crystal & symmetry & measured & method & remark & result \\
\hline
Sc$_{5}$RuPt$_{4}$ & P4/mmm & - & r2SCAN & - & energy above hull (E$_{hull}$) 15 meV atom⁻¹; atomization energy per atom 6.11 eV/atom; electronic density of states at the Fermi level N(E$_{F}$) 0.46 per eV per atom; γ$_{band}$ 10.8 mJ/(mol K²); crystal density 10.57 g/cm³; formation energy per atom including spin-orbit coupling -1.170 eV/atom \\
Mg$_{4}$PdZn & I422 & - & r2SCAN & - & energy above hull (E$_{hull}$) 0.0 meV atom⁻¹; atomization energy per atom 2.40 eV/atom; electronic density of states at the Fermi level N(E$_{F}$) 0.37 per eV per atom; γ$_{band}$ 5.16 mJ/(mol K²); crystal density 3.94 g/cm³ \\
Ca2Ga2Si & C2/m & - & r2SCAN & - & energy above hull (E$_{hull}$) 53 meV atom⁻¹; atomization energy per atom 3.46 eV/atom; electronic density of states at the Fermi level N(E$_{F}$) 0.23 per eV per atom; γ$_{band}$ 2.70 mJ/(mol K²); crystal density 3.54 g/cm³ \\
NdCdTl & P63/mmc & - & r2SCAN & - & energy above hull (E$_{hull}$) 54 meV atom⁻¹; electronic density of states at the Fermi level N(E$_{F}$) 0.50 per eV per atom; γ$_{band}$ 3.51 mJ/(mol K²); crystal density 9.51 g/cm³; net magnetisation without the 4f contribution 0.28 μB per formula unit; formation energy per atom including spin-orbit coupling -0.456 eV/atom \\
Pd$_{5}$AgS & P4/mmm & - & r2SCAN & - & energy above hull (E$_{hull}$) 35 meV atom⁻¹; atomization energy per atom 3.91 eV/atom; electronic density of states at the Fermi level N(E$_{F}$) 0.44 per eV per atom; γ$_{band}$ 7.21 mJ/(mol K²); crystal density 10.3 g/cm³ \\
YSc$_{2}$AgO & P4/mmm & - & r2SCAN & - & energy above hull (E$_{hull}$) 74 meV atom⁻¹; atomization energy per atom 4.96 eV/atom; electronic density of states at the Fermi level N(E$_{F}$) 0.87 per eV per atom; γ$_{band}$ 10.20 mJ/(mol K²); crystal density 5.47 g/cm³ \\
HfMn$_{8}$Al$_{3}$ & P3m1 & - & r2SCAN & - & energy above hull (E$_{hull}$) 121 meV atom⁻¹; atomization energy per atom 3.68 eV/atom; electronic density of states at the Fermi level N(E$_{F}$) 0.69 per eV per atom; γ$_{band}$ 19.6 mJ/(mol K²); crystal density 6.74 g/cm³; formation energy per atom including spin-orbit coupling -0.105 eV/atom \\
In$_{4}$BiTe$_{2}$ & I4$_{1}$/amd & - & r2SCAN+rVV10 & - & energy above hull (E$_{hull}$) 124 meV atom⁻¹; atomization energy per atom 2.73 eV/atom; electronic density of states at the Fermi level N(E$_{F}$) 0.43 per eV per atom; γ$_{band}$ 7.14 mJ/(mol K²); crystal density 6.77 g/cm³; formation energy per atom including spin-orbit coupling -0.135 eV/atom \\
UNBr & R$\bar{3}$m & - & r2SCAN+rVV10 & - & energy above hull (E$_{hull}$) 25 meV atom⁻¹; atomization energy per atom 5.91 eV/atom; electronic density of states at the Fermi level N(E$_{F}$) 0.74 per eV per atom; γ$_{band}$ 5.22 mJ/(mol K²); crystal density 8.61 g/cm³; formation energy per atom including spin-orbit coupling -1.835 eV/atom \\
Sc$_{2}$Zn$_{2}$Ga & P4/mbm & - & r2SCAN & - & energy above hull (E$_{hull}$) 82 meV atom⁻¹; atomization energy per atom 3.22 eV/atom; electronic density of states at the Fermi level N(E$_{F}$) 0.61 per eV per atom; γ$_{band}$ 7.25 mJ/(mol K²); crystal density 5.32 g/cm³ \\
Mg$_{4}$PdCu$_{2}$ & R$\bar{3}$m & - & r2SCAN & - & energy above hull (E$_{hull}$) 75 meV atom⁻¹; atomization energy per atom 2.90 eV/atom; electronic density of states at the Fermi level N(E$_{F}$) 0.37 per eV per atom; γ$_{band}$ 6.09 mJ/(mol K²); crystal density 4.56 g/cm³ \\
VCr$_{5}$Si$_{2}$ & P$\bar{4}$m2 & - & r2SCAN & - & energy above hull (E$_{hull}$) 10 meV atom⁻¹; atomization energy per atom 4.17 eV/atom; electronic density of states at the Fermi level N(E$_{F}$) 0.55 per eV per atom; γ$_{band}$ 10.40 mJ/(mol K²); crystal density 6.59 g/cm³ \\
Ba$_{4}$PtIn & P2$_{1}$/m & - & r2SCAN & - & energy above hull (E$_{hull}$) 70 meV atom⁻¹; atomization energy per atom 3.22 eV/atom; electronic density of states at the Fermi level N(E$_{F}$) 0.88 per eV per atom; γ$_{band}$ 12.42 mJ/(mol K²); crystal density 5.78 g/cm³; formation energy per atom including spin-orbit coupling -0.491 eV/atom \\
IrIn & C2/m & - & r2SCAN & - & energy above hull (E$_{hull}$) 81 meV atom⁻¹; atomization energy per atom 4.89 eV/atom; electronic density of states at the Fermi level N(E$_{F}$) 0.49 per eV per atom; γ$_{band}$ 2.30 mJ/(mol K²); crystal density 14 g/cm³; formation energy per atom including spin-orbit coupling -0.122 eV/atom \\
BaZnP$_{2}$ & I4/mmm & - & r2SCAN & - & energy above hull (E$_{hull}$) 165 meV atom⁻¹; atomization energy per atom 3.31 eV/atom; electronic density of states at the Fermi level N(E$_{F}$) 0.15 per eV per atom; γ$_{band}$ 1.44 mJ/(mol K²); crystal density 4.82 g/cm³ \\
CaLaNi$_{2}$Ga$_{4}$ & Amm2 & - & r2SCAN & - & energy above hull (E$_{hull}$) 34 meV atom⁻¹; atomization energy per atom 3.92 eV/atom; electronic density of states at the Fermi level N(E$_{F}$) 0.52 per eV per atom; γ$_{band}$ 9.76 mJ/(mol K²); crystal density 6.37 g/cm³ \\
Ba$_{3}$Rh$_{2}$Hg$_{2}$ & C2/m & - & r2SCAN & - & energy above hull (E$_{hull}$) 0.0 meV atom⁻¹; atomization energy per atom 2.99 eV/atom; electronic density of states at the Fermi level N(E$_{F}$) 0.76 per eV per atom; γ$_{band}$ 12.53 mJ/(mol K²); crystal density 7.55 g/cm³; formation energy per atom including spin-orbit coupling -0.459 eV/atom \\
BaPtAl$_{4}$ & Pmma & - & r2SCAN & - & energy above hull (E$_{hull}$) 54 meV atom⁻¹; atomization energy per atom 4.30 eV/atom; electronic density of states at the Fermi level N(E$_{F}$) 0.22 per eV per atom; γ$_{band}$ 3.18 mJ/(mol K²); crystal density 5.56 g/cm³; formation energy per atom including spin-orbit coupling -0.616 eV/atom \\
Sc$_{4}$MgHf & P4/mmm & - & r2SCAN & - & energy above hull (E$_{hull}$) 52 meV atom⁻¹; atomization energy per atom 3.99 eV/atom; electronic density of states at the Fermi level N(E$_{F}$) 0.68 per eV per atom; γ$_{band}$ 9.66 mJ/(mol K²); crystal density 4.42 g/cm³; formation energy per atom including spin-orbit coupling 0.034 eV/atom \\
Y$_{3}$Ni$_{3}$Al & Cmcm & - & r2SCAN & - & energy above hull (E$_{hull}$) 8 meV atom⁻¹; atomization energy per atom 4.74 eV/atom; electronic density of states at the Fermi level N(E$_{F}$) 0.76 per eV per atom; γ$_{band}$ 12.53 mJ/(mol K²); crystal density 5.82 g/cm³ \\
CaPt$_{2}$Si$_{2}$ & I4/mmm & - & r2SCAN & - & energy above hull (E$_{hull}$) 82 meV atom⁻¹; atomization energy per atom 5.49 eV/atom; electronic density of states at the Fermi level N(E$_{F}$) 0.38 per eV per atom; γ$_{band}$ 4.45 mJ/(mol K²); crystal density 8.99 g/cm³; formation energy per atom including spin-orbit coupling -0.921 eV/atom \\
La3NiPt3 & Imm2 & - & r2SCAN & - & energy above hull (E$_{hull}$) 66 meV atom⁻¹; atomization energy per atom 5.81 eV/atom; electronic density of states at the Fermi level N(E$_{F}$) 0.74 per eV per atom; γ$_{band}$ 12.25 mJ/(mol K²); crystal density 10.68 g/cm³; formation energy per atom including spin-orbit coupling -1.003 eV/atom \\
ordered InSn$_{0.5}$Ge$_{0.5}$Te$_{2}$ & P2/m & - & r2SCAN+rVV10 & - & energy above hull (E$_{hull}$) 80 meV atom⁻¹; atomization energy per atom 3.11 eV/atom; electronic density of states at the Fermi level N(E$_{F}$) 0.42 per eV per atom; γ$_{band}$ 3.92 mJ/(mol K²); crystal density 6.60 g/cm³; formation energy per atom including spin-orbit coupling -0.246 eV/atom \\
Ca2Y5Fe2 & Cmce & - & r2SCAN & - & energy above hull (E$_{hull}$) 117 meV atom⁻¹; atomization energy per atom 3.68 eV/atom; electronic density of states at the Fermi level N(E$_{F}$) 0.91 per eV per atom; γ$_{band}$ 19.35 mJ/(mol K²); crystal density 3.81 g/cm³ \\
TbPt₂In & No. 194 & - & r2SCAN & 4f levels left out & energy above hull (E$_{hull}$) 0.0 meV atom⁻¹; electronic density of states at the Fermi level N(E$_{F}$) 0.50 per eV per atom; γ$_{band}$ 4.76 mJ/(mol K²); crystal density 13.63 g/cm³; formation energy per atom including spin-orbit coupling -1.065 eV/atom \\
Y$_{2}$Ru$_{3}$Ge$_{5}$ & Ibam & - & r2SCAN & - & energy above hull (E$_{hull}$) 0.0 meV atom⁻¹; atomization energy per atom 5.33 eV/atom; electronic density of states at the Fermi level N(E$_{F}$) 0.15 per eV per atom; γ$_{band}$ 3.4 mJ/(mol K²); crystal density 8.00 g/cm³ \\
WPd$_{12}$Sn$_{3}$ & P4/mmm & - & r2SCAN & - & energy above hull (E$_{hull}$) 43 meV atom⁻¹; atomization energy per atom 4.54 eV/atom; electronic density of states at the Fermi level N(E$_{F}$) 0.33 per eV per atom; γ$_{band}$ 12.5 mJ/(mol K²); crystal density 11.98 g/cm³; formation energy per atom including spin-orbit coupling -0.349 eV/atom \\
Sc$_{2}$Pd$_{2}$Zn$_{3}$ & C2/m & - & r2SCAN & - & energy above hull (E$_{hull}$) 14 meV atom⁻¹; atomization energy per atom 3.59 eV/atom; electronic density of states at the Fermi level N(E$_{F}$) 0.53 per eV per atom; γ$_{band}$ 8.82 mJ/(mol K²); crystal density 7.07 g/cm³ \\
EuCuSb & P63/mmc & - & r2SCAN & - & energy above hull (E$_{hull}$) 0.0 meV atom⁻¹; atomization energy per atom 3.71 eV/atom; electronic density of states at the Fermi level N(E$_{F}$) 0.26 per eV per atom; γ$_{band}$ 1.86 mJ/(mol K²); crystal density 7.57 g/cm³; formation energy per atom including spin-orbit coupling -0.838 eV/atom \\
Mo2N & Pmm2 & Mo2N (cubic, Fm-3m): density = 9.46 g/cm³ (298 K) & r2SCAN & - & energy above hull (E$_{hull}$) 38 meV atom⁻¹; atomization energy per atom 5.68 eV/atom; electronic density of states at the Fermi level N(E$_{F}$) 0.43 per eV per atom; γ$_{band}$ 3.03 mJ/(mol K²); crystal density 9.52 g/cm³ \\
Sc$_{3}$MgN & C2/m & - & r2SCAN & - & energy above hull (E$_{hull}$) 63 meV atom⁻¹; atomization energy per atom 4.55 eV/atom; electronic density of states at the Fermi level N(E$_{F}$) 0.75 per eV per atom; γ$_{band}$ 8.85 mJ/(mol K²); crystal density 3.03 g/cm³ \\
BaZnSi & P$\bar{6}$m2 & - & r2SCAN & - & energy above hull (E$_{hull}$) 0.0 meV atom⁻¹; atomization energy per atom 3.19 eV/atom; electronic density of states at the Fermi level N(E$_{F}$) 0.26 per eV per atom; γ$_{band}$ 1.83 mJ/(mol K²); crystal density 4.78 g/cm³ \\